Within DFT (r2SCAN), Co3GeSi5 (space group P3m1) is found to have a conventional cell volume (Z = 1) of 115.4 Å³.

UMg₂Rh₅ (space group I4/mmm, no. 139) was studied in DFT (r2SCAN), where its conventional cell volume equals 245.1 Å³ and its number of atoms in the cell equals 16.

Within PET-OMat-S (machine-learned potential), Ca6VO8 (space group Fm-3m) is found to have a conventional cell volume (Z = 4) of 854.8 Å³.

Ta₃W₂Co (space group P4/mmm, no. 123) was studied in DFT (PBEsol), where its conventional cell volume (Z = 1) equals 94.21 Å³.

BiSb₃STeSe₄ (space group Cm, no. 8) was studied in PBE+D3(BJ), where its conventional cell volume (20 atoms) equals 549.1 Å³.

Within EAM (force field), CuAuAg₃ (space group C2/c, no. 15) is found to have a conventional cell volume (Z = 4) of 320.8 Å³ and a volume per atom of 16.04 Å³.

Rb₂LiSb (space group F4̄3m, no. 216) was studied in MACE-MPA-0 (machine-learned potential), where its conventional cell volume equals 546.8 Å³, its number of atoms in the cell equals 16 and its volume per atom equals 34.17 Å³.

MgGe₂O₅ (space group Cmcm, no. 63) was studied in DFT (r2SCAN), where its conventional cell volume equals 338.3 Å³ and its number of atoms in the cell equals 32.

MgSiTe3 (space group R3m) was studied in rVV10, where its conventional cell volume (hexagonal axes, 15 atoms) equals 426.8 Å³.

Pt₂Ni₃ (space group Pm, no. 6) was studied in MACE-MPA-0 (machine-learned potential), where its conventional cell volume (10 atoms) equals 130.6 Å³.

Cs₂Rb₃LiI₆ (space group C2/m, no. 12) was studied in r2SCAN+rVV10, where its conventional cell volume (Z = 2) equals 1145 Å³ and its volume per atom equals 47.72 Å³.

Ti2CAs (space group R-3m) was studied in DFT (r2SCAN), where its conventional cell volume (hexagonal axes, Z = 3) equals 160.7 Å³ and its volume per atom equals 13.40 Å³.

FeAl₆ (space group Cmcm, no. 63) was studied in DFT (r2SCAN), where its conventional cell volume (28 atoms) equals 410.5 Å³.

Bi₅TiSi₅BO₂₁ (space group P1, no. 1) was studied in B3LYP, where its conventional cell volume (Z = 1) equals 438.6 Å³.

Within rVV10, In₃GaSe₂S₂ (space group R3m, no. 160) is found to have a conventional cell volume (hexagonal axes) of 663.1 Å³, a number of formula units Z of 3 and a volume per atom of 27.63 Å³.

CaLa₂TiO₆ (space group R3, no. 146) was studied in DFT (PBEsol), where its conventional cell volume (hexagonal axes, 30 atoms) equals 403.7 Å³.

TlMgRhI₆ (space group P312, no. 149) was studied in r2SCAN-L, where its conventional cell volume equals 348.0 Å³ and its number of formula units Z equals 1.

Within SevenNet-0 (machine-learned potential), CeCo2Ge2 (space group I4/mmm) is found to have a conventional cell volume (10 atoms) of 165.2 Å³.

Within r2SCAN+U+rVV10, Ge₂WF₈ (space group P1̄, no. 2) is found to have a conventional cell volume (11 atoms) of 162.9 Å³.

InGa3N2Sb2 (space group R3m) was studied in DFT (PBEsol), where its conventional cell volume (hexagonal axes) equals 486.8 Å³ and its number of atoms in the cell equals 24.

Within r2SCAN+rVV10, SnO (space group P63mc) is found to have a conventional cell volume of 132.6 Å³ and a number of atoms in the cell of 8.

Within r2SCAN+D4, NaAsS₂ (space group P2₁/c, no. 14) is found to have a conventional cell volume of 367.0 Å³ and a number of formula units Z of 4.

Ba₂SnPbO₆ (space group P4/mmm, no. 123) was studied in DFT (PBE), where its conventional cell volume equals 156.4 Å³ and its number of formula units Z equals 1.

TlSrBiTeO₆ (space group F4̄3m, no. 216) was studied in r2SCAN+rVV10, where its conventional cell volume equals 598.0 Å³ and its number of formula units Z equals 4.